CsCa2Cl5 (Cmcm) / r²SCAN+rVV10 / atomic volume 35 Å³ per atom
thorium rhodium arsenide ThRhAs (P6₃mc, no. 186) / r2SCAN / ρ_calc 10.87 g cm⁻³ / cohesive energy per atom 6.06 eV per atom / total DOS at the Fermi energy 0.16 per eV per atom
lithium gadolinium arsenide Li₄GdAs₂ (R3̄m, no. 166) / r²SCAN+rVV10 / atomic volume 17 Å³ per atom
barium calcium magnesium phosphide BaCaMg₄P₄ (P2/m, no. 10), biaxial ε_∥ = +1%, (100) plane / r2SCAN / calculated min. direct gap 1.645 eV
Ti₂BiNCl₂ (P3̄m1, no. 164) / optB86b-vdW / ρ_calc 5.65 g cm⁻³ / energy relative to the most stable decomposition products 108 meV atom⁻¹ / total DOS at the Fermi energy 0.41 per eV per atom
CaCu5-type LaNi5 (P6/mmm) / PBEsol / formation energy per atom -0.3 eV per atom; vs experimental value: formation enthalpy = -157.8 kJ/mol (298 K, direct reaction calorimetry)
Ba₂NBr (R3̄m, no. 166) / r²SCAN+rVV10 / total magnetic moment per atom 0.0 μB/atom
W₃P₂Se₆F₆ (P321, no. 150) / r²SCAN+rVV10 / total magnetic moment per atom 0.0 μB/atom
ZrPtS2Se2, Cl substituting for Se (next to 1 Pt and 2 Zr) in a sheet, 8.33% Cl / HSE06 (remark: doubtful) / ionization energy 6.3 eV
BSe (R3m, no. 160) / r²SCAN+rVV10 / ρ_calc 4.58 g cm⁻³ / energy relative to the most stable decomposition products 18 meV atom⁻¹ / cohesive energy per atom 4.71 eV per atom
WC-type VN (P6̄m2, no. 187) / r2SCAN / energy relative to the most stable decomposition products -188 meV atom⁻¹ / total DOS at the Fermi energy 0.10 per eV per atom
NaBaNiH3 (P63/mmc) / HSE06 / calculated min. direct gap 2.40 eV
scheelite-type BiLiF₄ / r2SCAN / ρ_calc 6.23 g cm⁻³ / energy relative to the most stable decomposition products -1 meV atom⁻¹ / cohesive energy per atom 4.03 eV per atom
calcium yttrium phosphide Ca₃Y₅P₄ (R3m, no. 160) / r2SCAN / formation energy per atom -1.2 eV per atom
magnesium zinc oxide MgZnO₂ (P4̄m2, no. 115), biaxial ε_∥ = -1.6%, (100) plane / PBEsol / bulk modulus 141 GPa
Ca-Mg-Pd compound Ca₃MgPd (Pm3̄m, no. 221) / r2SCAN / total magnetic moment per atom 0.0 μB/atom
iron niobium chloride FeNbCl₆ (C2, no. 5) / r²SCAN+U (remark: the magnetic order is undecided) / maximum local magnetic moment 3.56 μ_B / magnetization 0.00 T / ferromagnetic stabilization energy relative to the lowest competing magnetic order -8 meV per magnetic atom
CsPt3 (P63/mmc) / PBE / ρ_calc 10.28 g cm⁻³ / cohesive energy per atom 4.48 eV per atom / total DOS at the Fermi energy 1.14 per eV per atom
Ga₄SeS₃ (Cm, no. 8), two-dimensional crystal, 1 monolayer / PBE+D3(BJ) / cleavage energy 0.3 J/m2
NbS₂Br₂ (C2/m, no. 12) / r2SCAN / clamped-ion permittivity ε_∞ computed with the r2SCAN functional 5.04
B2As4O9 (R3) / r²SCAN+rVV10 / formation energy per atom -1.6 eV per atom
CaRe2Si2 (I4/mmm) / r2SCAN / ρ_calc 9.01 g cm⁻³ / cohesive energy per atom 5.64 eV per atom / total DOS at the Fermi energy 0.57 per eV per atom
rhodium iridium copper germanide RhIrCuGe (F4̄3m, no. 216) / r2SCAN / total magnetic moment per atom 0.0 μB/atom
lead hafnium titanium oxide Pb₂HfTiO₆ (I4mm, no. 107) / HSE06 / calculated min. direct gap 3.87 eV